Computed values

With r²SCAN with spin–orbit coupling, we obtain for electrons in InP4N7 (space group Pmn21) a Seebeck coefficient at 900 K (doping 1e+18 per cm³) of -763 μV/K, a Seebeck coefficient at 900 K (doping 1e+19 per cm³) of -564 μV/K, a Seebeck coefficient at 900 K (doping 1e+20 per cm³) of -367 μV/K and a Seebeck coefficient at 900 K (doping 1e+21 per cm³) of -176 μV/K.
With r2SCAN, we obtain for largely disordered AlY on top of a-Al2O3, with 7 interfacial O atoms per nm² (remark: a learned potential made the glass; this method failed its lab check) an effective work function of 3.049 eV.
With r2SCAN, we obtain for tetragonal GaMn3Ni4 (space group I4/mmm, #139) a magnetisation of 1.69 T and a spin polarisation at Fermi level of -12 %.
Calculations on CuZn2F6 (space group P21/c) with r2SCAN yield an elastic constant (C11) of 142 GPa, an elastic constant (C12) of 44.2 GPa, an elastic constant (C13) of 60.5 GPa, an elastic constant (C22) of 62.6 GPa, an elastic constant (C23) of 56.1 GPa and an elastic constant (C33) of 115 GPa.
With r²SCAN+rVV10, we obtain for monoclinic C12H13FO4 (space group P2_1, #4) a volume of 9.0 Å³ per atom.
Calculations on the orthorhombic CGa2Ta4(1 0 0) surface (space group Pbam, #55) (d_slab = 7.2 Å) with PBEsol yield a density of states within about 0.2 eV of the Fermi level of 0.667 states/eV per atom.
Calculations on tetragonal Co4ZnZr5 (space group P4/mmm, #123) with r2SCAN yield an elastic constant (C11) of 213 GPa, an elastic constant (C12) of 84.6 GPa, an elastic constant (C13) of 92.1 GPa, an elastic constant (C33) of 193 GPa, an elastic constant (C44) of 66.2 GPa and an elastic constant (C66) of 65.8 GPa.
With the study of a defect in HSE06 (with r²SCAN's lattice and size correction), we obtain for iron at an interstitial site in GaN a defect's deepest level by HSE06, from the nearer band edge of 1.26 eV.
With r²SCAN+rVV10 with HSE06 band edges, we obtain for hydrogen at an interstitial site in tetragonal AgCu2Se4Ta (space group P-42m, #111) a unpaired electrons (charge +1) of 0.00, a unpaired electrons (charge 0) of 1 and a unpaired electrons (charge -1) of 0.00.
Calculations on Ca2CoSbO6 (space group P21/c) with r²SCAN+U yield a mean field temperature of 52 K, a Curie Weiss temperature of -100 K, a magnon bandwidth of 9.8 meV and a fastest magnon speed of 6.2 km/s.
With r²SCAN+U, we obtain for monoclinic F5MgMo (space group C2/c, #15) a hole mass (along a) of 14 m_e and a hole mass (along b) of 17 m_e.
With r2SCAN, we obtain for YMg5Cu2 (space group Immm) a volume of 20.5 Å³ per atom.